DFT results

Fe24TeS47 in Pm was studied in r2SCAN, where its unit-cell volume equals 982.8 Å³ and its number of atoms in the cell equals 72.
Os₂TcZr₃ in #71 was studied in r2SCAN, where its conventional cell volume (Z = 4) equals 420.2 Å³ and its volume per atom equals 17.51 Å³.
Within PBEsol, CoNiRe₄Sn₆ in #71 is found to have a volume of the conventional unit cell of 456.5 Å³ and a number of formula units Z of 2.
ClF2 in P-1 was studied in r2SCAN+rVV10, where its unit cell volume equals 197.0 Å³ and its number of formula units Z equals 4.
MnFeCo3Pd3 in Pmmm was studied in PET-OMat-S (machine-learned potential), where its unit cell volume (Z = 1) equals 104.5 Å³.
GaInO₅Sr₂ in #46 was studied in MACE-MPA-0 (machine-learned potential), where its unit cell volume (36 atoms) equals 544.4 Å³.
Within rigid-ion Morse (force field), Ca₂O₄Zr in #55 is found to have a unit cell volume (14 atoms) of 189.3 Å³ and a volume per atom of 13.52 Å³.
Cl₆CsGaSn in #149 was studied in r2SCAN, where its volume of the conventional unit cell equals 313.8 Å³ and its number of atoms in the cell equals 9.
AgCdY₂ in #123 was studied in r2SCAN, where its conventional cell volume equals 99.80 Å³ and its number of formula units Z equals 1.
MoS₆TiW in #8 was studied in PBE+D3(BJ), where its volume of the conventional unit cell equals 313.0 Å³ and its number of atoms in the cell equals 18.
Within r2SCAN0, stibiocolumbite (NbO₄Sb) is found to have a conventional cell volume (Z = 4) of 321.4 Å³.
Within r2SCAN, Co2MnPb in Fm-3m is found to have a unit cell volume (Z = 4) of 224.6 Å³.
Within r2SCAN, GaAl3P2Sb2 in R3m is found to have a unit cell volume (hexagonal axes) of 593.6 Å³ and a number of formula units Z of 3.
AuCa₄ in #221 was studied in MS2, where its unit-cell volume equals 195.2 Å³ and its number of atoms in the cell equals 5.
2H-Si₀.₅Ge₀.₅ was studied in SevenNet-l3i5 (machine-learned potential), where its volume of the conventional unit cell (4 atoms) equals 87.69 Å³.
Within rVV10, O₆Sb₂U in #12 is found to have a cell volume (18 atoms) of 275.1 Å³.